Simulation summary

| Crystal | Space group | Case | Theory | Result |
|---|---|---|---|---|
| Ti6Ge5 | Ibam, no. 72 | - | r2SCAN meta-GGA | phonon-limited resistivity at 300 K along the best direction in r2SCAN, with any correction for spin-orbit coupling 89.18 μΩ cm; product of density and phonon-limited resistivity at 300 K 1074.1 μΩ cm g/cm³ |
| YCoAl2 | Cmcm, no. 63 | - | r2SCAN meta-GGA | phonon-limited resistivity at 300 K along the best direction in r2SCAN, with any correction for spin-orbit coupling 25.87 μΩ cm |
| CaCu5-type SrCu5 | - | - | r2SCAN meta-GGA | phonon-limited resistivity at 300 K along the best direction in r2SCAN, with any correction for spin-orbit coupling 6.81 μΩ cm |
| tr3-calcium disilicide | - | spin-orbit: if heavy | r2SCAN meta-GGA | phonon-limited resistivity at 300 K along the best direction in r2SCAN, with any correction for spin-orbit coupling 31.87 μΩ cm; ratio of the highest to the lowest resistivity by direction in r2SCAN, with any correction for spin-orbit coupling 1.49; phonon-limited resistivity at 77 K by Ziman's formula in r2SCAN, with any correction for spin-orbit coupling 3.44 μΩ cm; rise of the phonon-limited resistivity with temperature at 300 K in r2SCAN, with any correction for spin-orbit coupling 0.409 % per K; Drude lifetime of the electrons at 300 K 27.7 fs; plasma energy in r2SCAN 2.08 eV |
| ordered YSe0.2S0.8 | I4/m, no. 87 | spin-orbit: if heavy | r2SCAN meta-GGA | phonon-limited resistivity at 300 K along the best direction in r2SCAN, with any correction for spin-orbit coupling 31.74 μΩ cm; ratio of the highest to the lowest resistivity by direction in r2SCAN, with any correction for spin-orbit coupling 1.15; phonon-limited resistivity at 77 K by Ziman's formula in r2SCAN, with any correction for spin-orbit coupling 6.58 μΩ cm; rise of the phonon-limited resistivity with temperature at 300 K in r2SCAN, with any correction for spin-orbit coupling 0.352 % per K; Drude lifetime of the electrons at 300 K in r2SCAN, with any correction for spin-orbit coupling 4.3 fs; plasma energy in r2SCAN, with any correction for spin-orbit coupling 5.71 eV |